First-principles data

orthorhombic Li$_2$BeF$_4$ (Pnma) | r²SCAN | total magnetic moment per formula unit: 0.00 μB
orthorhombic BaCd$_2$O$_3$ (Pmmn) | r²SCAN | magnetic moment: 0.00 μB per formula unit
hexagonal TiCu$_2$P$_2$ (P6$_3$/mmc) | r²SCAN | magnetic moment per formula unit: 0.00 μB
cubic Rb$_2$Ge$_2$O$_3$ (I2$_1$3) | r2SCAN+rVV10 | total spin moment: 0.00 μB/formula unit
Mg4MnRh6P6 (Im-3m) | r²SCAN | total spin moment: 0.00 μB per formula unit
orthorhombic FeRu$_2$Sn$_3$ (Imma) | GGA-PBEsol (remark: another spin order may be lower) | total spin moment per formula unit: 3.03 μB
hexagonal Ti$_4$Ta$_2$Ge$_3$C$_4$ (P$\bar{6}$m2) | r²SCAN | magnetic moment per formula unit: 0.00 μB
hexagonal Ti$_3$Pd$_2$PtIn$_3$ (P$\bar{6}$2m) | AM05 (remark: another spin order may be lower) | net magnetic moment: 0.67 μB/formula unit